First-principles data

[LDA] tetragonal MnAl4 [#87] (remark: doubtful: it relaxed to a cell whose proportions differ from the given one's by over 8%): unit cell volume (10 atoms) = 134.8 Å³
[MACE-MPA-0 (machine-learned potential)] rhombohedral TiCrO3 [#148]: unit-cell volume (hexagonal axes, 30 atoms) = 333.1 Å³
[r2SCAN] orthorhombic Y3SeP2 [#71]: cell volume = 278.4 Å³, number of atoms in the cell = 12
[r2SCAN+rVV10] orthorhombic RbAgSe [#63]: volume of the conventional unit cell = 373.3 Å³, number of atoms in the cell = 12, volume per atom = 31.11 Å³
[PBE+D3(BJ)] orthorhombic SnMoS4 [#59]: volume of the unit cell = 239.5 Å³, number of atoms in the cell = 12, volume per atom = 19.95 Å³
[r2SCAN] tetragonal Nb3Pt3Au2 [#86]: cell volume V (Z = 4) = 526.1 Å³, volume per atom = 16.44 Å³
[PBE+D3] cubic perovskite CsCdF3: conventional cell volume = 93.35 Å³, number of formula units Z = 1
[r2SCAN] tetragonal HfNi9Zn2 [#123]: unit-cell volume (Z = 1) = 138.6 Å³, volume per atom = 11.55 Å³
[PBE] Ga2Al3AsSb4 [Imm2]: unit cell volume = 576.1 Å³, number of formula units Z = 2
[PET-MAD-S 1.6 (machine-learned potential)] rock-salt LaP: volume of the conventional unit cell (8 atoms) = 218.8 Å³, volume per atom = 27.35 Å³
[PBEsol] tetragonal VTa2 [#139]: unit-cell volume = 96.79 Å³, number of atoms in the cell = 6
[PET-OMat-S (machine-learned potential)] tetragonal AgMg2AlO4 [#121]: unit cell volume (16 atoms) = 201.5 Å³
[HSE06] monoclinic W2TaVC2 [#8]: cell volume (Z = 2) = 147.8 Å³
[r2SCAN] monoclinic ScZr5N4 [#12]: volume of the conventional unit cell = 289.8 Å³, number of formula units Z = 2, volume per atom = 14.49 Å³
[r2SCAN] monoclinic CaGeAs2O8 [#12]: unit-cell volume (24 atoms) = 299.0 Å³
[r2SCAN] monoclinic TiAl5 [#8]: volume of the unit cell (Z = 2) = 191.8 Å³, volume per atom = 15.98 Å³
[PBEsol] orthorhombic ordered Ba0.5Ca0.5RuO3 [#31]: cell volume = 238.5 Å³, number of atoms in the cell = 20
[LAK] wurtzite BAs [#186]: volume of the conventional unit cell = 56.29 Å³, number of formula units Z = 2, volume per atom = 14.07 Å³
[r2SCAN] cubic LiAsF6 [#225]: volume of the conventional unit cell = 421.8 Å³, number of formula units Z = 4
[HSE06] Sr2STe [P4/nmm]: unit cell volume = 293.7 Å³, number of formula units Z = 2
[r2SCAN+U+rVV10] MgCr(CO3)2 [I4/mcm]: unit cell volume = 436.0 Å³, number of formula units Z = 4
[r2SCAN+rVV10] tetragonal Cd2SnSiAs4 [#82]: unit cell volume = 412.2 Å³, number of formula units Z = 2
[r2SCAN] tetragonal VMnRuAl [#99]: unit cell volume (4 atoms) = 54.20 Å³
[r2SCAN+rVV10] CaPbTi2O5S [Amm2]: cell volume (20 atoms) = 291.4 Å³